Calculated properties

Sr2Pt in C2/m | r2SCAN+rVV10 | energy above hull (E_hull) 28 meV per atom | atomization energy per atom 3.98 eV/atom | N(E_F) 0.45 per eV per atom | bare Sommerfeld coefficient 3.18 mJ/(mol K²) | volumetric mass density 5.86 g/cm³ | E_form (SOC) -0.605 eV/atom
SrP5 in P2_1/m | r²SCAN | energy above hull (E_hull) 58 meV per atom | atomization energy per atom 3.61 eV/atom | N(E_F) 0.36 per eV per atom | bare Sommerfeld coefficient 5.10 mJ/(mol K²) | volumetric mass density 2.96 g/cm³
Zr6CuSn in Pm-3, -1% uniaxial strain along [111] | PBEsol+DMFT | Sommerfeld coefficient 6.224 mJ/(mol K²)
ZrCr5MoP4 in Amm2 | PBEsol+DMFT | Sommerfeld coefficient 38.01 mJ/(mol K²)
Sc5RhGa4 in P4/mmm | r²SCAN | energy above hull (E_hull) 36 meV per atom | atomization energy per atom 4.42 eV/atom | N(E_F) 0.46 per eV per atom | bare Sommerfeld coefficient 10.9 mJ/(mol K²) | volumetric mass density 5.52 g/cm³
amorphous Si95Zr5 oxynitride with 59% N | r2SCAN+rVV10 (remark: a learned potential made the glass) | phonon entropy at 300 K 1.38 k_B per atom | ZPVE 107 meV per atom
Ca2La3Sb3O14 in R-3m | r²SCAN | phonon contribution to the entropy (T = 50 K) 29 J/(mol K) | phonon contribution to the entropy (T = 100 K) 110 J/(mol K) | phonon contribution to the entropy (T = 200 K) 293 J/(mol K) | phonon contribution to the entropy (T = 298 K) 449 J/(mol K) | phonon contribution to the entropy (T = 600 K) 783 J/(mol K) | phonon contribution to the entropy (T = 1000 K) 1052 J/(mol K)
CaHfO in Pmmn | PET-MAD, harmonic, at constant volume, on a structure that the potential relaxed and DFT didn't | constant-volume heat capacity C_V at 298 K (MLIP, harmonic approximation) 66.6 J/(mol K)
Ti in Cmcm | r²SCAN | energy above hull (E_hull) 29 meV per atom | atomization energy per atom 4.66 eV/atom | N(E_F) 0.99 per eV per atom | bare Sommerfeld coefficient 2.33 mJ/(mol K²) | volumetric mass density 4.61 g/cm³ [lab value: Ti (P63/mmc): cohesive energy = 112 kcal/mol (298 K); Ti (hcp, P63/mmc): Sommerfeld coefficient = 3.32 mJ/(mol K²); Ti (phase not stated): density = 4510 kg/m³ (100 K)]
YRuZn4 in F-43m | r²SCAN | energy above hull (E_hull) 0.0 meV per atom | atomization energy per atom 3.05 eV/atom | N(E_F) 0.53 per eV per atom | bare Sommerfeld coefficient 7.50 mJ/(mol K²) | volumetric mass density 8.11 g/cm³
RuPt2AgCu4 in R-3m, +1.5% biaxial strain in the (11-20) plane | PBEsol+DMFT | Sommerfeld coefficient 31.440 mJ/(mol K²)
CaLa6Mg in C2/m | r²SCAN | energy above hull (E_hull) 65 meV per atom | atomization energy per atom 3.40 eV/atom | N(E_F) 1.28 per eV per atom | bare Sommerfeld coefficient 24.08 mJ/(mol K²) | volumetric mass density 5.11 g/cm³
SnSbSe4 in P2/m | r2SCAN+rVV10 | energy above hull (E_hull) 38 meV per atom | atomization energy per atom 3.15 eV/atom | N(E_F) 0.36 per eV per atom | bare Sommerfeld coefficient 5.10 mJ/(mol K²) | volumetric mass density 5.78 g/cm³ | E_form (SOC) -0.299 eV/atom
Hg2AgAlTe4 in I-42m | GGA-PBEsol | wavenumber of the lowest-lying optical phonon at the Brillouin zone centre (negative if imaginary) 25.49 cm⁻¹ | average linear CTE at 300 K 4.973 ppm/°C | Gruneisen gamma at 300 K 0.548 | constant-pressure heat capacity at 300 K 193.04 J/(mol K) | entropy S at T = 298.15 K 379.76 J/(mol K)
MoPd5Pt2 in Pbam | r²SCAN | energy above hull (E_hull) 13 meV per atom | atomization energy per atom 4.83 eV/atom | N(E_F) 0.86 per eV per atom | bare Sommerfeld coefficient 16.16 mJ/(mol K²) | volumetric mass density 14.13 g/cm³ | E_form (SOC) -0.140 eV/atom
Ti2Ni9Zn in P4/mmm | r²SCAN | energy above hull (E_hull) 0.0 meV per atom | atomization energy per atom 4.75 eV/atom | N(E_F) 0.50 per eV per atom | bare Sommerfeld coefficient 14.0 mJ/(mol K²) | volumetric mass density 8.48 g/cm³
Ba3InBi3 in Pnma | r2SCAN+rVV10 | energy above hull (E_hull) 0.0 meV per atom | atomization energy per atom 3.42 eV/atom | N(E_F) 0.01 per eV per atom | bare Sommerfeld coefficient 0.14 mJ/(mol K²) | volumetric mass density 6.72 g/cm³ | E_form (SOC) -0.994 eV/atom
MoInO4 in C2/c | PBEsol+DMFT | Sommerfeld coefficient 18.906 mJ/(mol K²)
La4Ni3O8 in I4/mmm | PBEsol+DMFT | Sommerfeld coefficient 27.22 mJ/(mol K²)
Al2Te2Se in Imm2 | r2SCAN+rVV10, quasi-harmonic to first order, at constant pressure, with the electrons' part, if any | C_P (r²SCAN, T = 300 K) 115.0 J/(mol K)
MgFeGe2O6 in C2/c | r2SCAN+U | phonon contribution to the entropy (T = 50 K) 7 J/(mol K) | phonon contribution to the entropy (T = 100 K) 35 J/(mol K) | phonon contribution to the entropy (T = 200 K) 106 J/(mol K) | phonon contribution to the entropy (T = 298 K) 171 J/(mol K) | phonon contribution to the entropy (T = 600 K) 317 J/(mol K) | phonon contribution to the entropy (T = 1000 K) 437 J/(mol K)
In13Se87 glass | r2SCAN+rVV10 (remark: a learned potential made the glass) | phonon entropy at 300 K 5.34 k_B per atom | ZPVE 23.6 meV per atom
WMoN2 in P-6m2 | PBEsol+DMFT | Sommerfeld coefficient 5.624 mJ/(mol K²)
TiCr2Ni9 in P4/mmm | r²SCAN | energy above hull (E_hull) 25 meV per atom | atomization energy per atom 4.59 eV/atom | N(E_F) 0.78 per eV per atom | bare Sommerfeld coefficient 22.0 mJ/(mol K²) | volumetric mass density 8.45 g/cm³